Computed values

According to DFT (r2SCAN), Ca₂Cu₄ZnGe₃ (P-4m2) has a stiffness coefficient c11 of 154 GPa, a stiffness coefficient c12 of 26.0 GPa, a stiffness coefficient c13 of 71.9 GPa, a stiffness coefficient c33 of 134 GPa, a stiffness coefficient c44 of 40.8 GPa and a stiffness coefficient c66 of 29.9 GPa.
At the DFT (r2SCAN) level, BaPdIn (P2₁3) shows an average Ba Bader charge of 1.25 e, an average Pd Bader charge of -1.16 e and an average In Bader charge of -0.10 e.
According to DFT (r2SCAN), FePd₄Ag (Pmmm) (remark: metallic, and in good metals electrons carry most of the heat) has a Pugh ratio (K/G) of 3.88, a speed of longitudinal sound waves of 4.49 km/s, a sound velocity vT (shear mode) of 1.97 km/s, an average speed of sound of 2.22 km/s, a Debye temperature TD of 268 K and a minimum phonon thermal conductivity of 0.77 W/m-K.
According to DFT (r2SCAN), Hf₅FePd₁₄ (P4/m) (remark: with spin-orbit coupling) has an energy relative to competing phases of 51 meV/atom.
According to DFT (r2SCAN), Sm₃CuSiS₇ (P6₃) has a mean Bader atomic volume of samarium of 17.5 Å³, a mean Bader atomic volume of copper of 12.8 Å³, a mean Bader atomic volume of silicon of 5.3 Å³ and a mean Bader atomic volume of sulfur of 25.8 Å³.
According to DFT (r2SCAN), Ca₃AuGa₂ (Cmmm) has a volume-specific absorption cross-section σ_abs/V of a small sphere in H₂O (400–700 nm) of 33 μm²/μm³ and a volume-specific absorption cross-section σ_abs/V of a small sphere in H₂O (700–1350 nm) of 4.5 μm²/μm³.
According to r²SCAN+U, PbCd₂Ni₆Te₃O₁₈ (P6₃/m) has an energy above hull (E_hull) of 0.0 meV/atom, a volumetric mass density of 7.09 g/cm^3 and an E_form (SOC) of -1.303 eV per atom.
At the DFT (r2SCAN) level, Ti₅Si₃C (P6₃/mcm) shows a magnetic moment per atom of 0.0 μ_B/atom.
According to DFT (r2SCAN), K₆BiF₁₂ (R-3) has a net spin magnetisation including spin-orbit coupling of 1.00 μB per formula unit.
According to hybrid DFT (HSE06), K₅MnCl₈ (Cmmm) has a largest unsigned sphere-projected magnetic moment among manganese sites of 3.77 μ_B.
At the r²SCAN with HSE06 band edges level, S incorporated on the Cl sublattice (S(Cl)) in La(CN₂)Cl (P2₁/m) shows a photoluminescence linewidth at room temperature for recombination of a conduction-band electron with the defect in charge state 0 of 0.55 eV.
According to r²SCAN+rVV10, PSe (C2/m) has an energy above hull (E_hull) of 76 meV/atom, a cohesive energy per atom of 3.13 eV per atom and a volumetric mass density of 3.33 g/cm^3.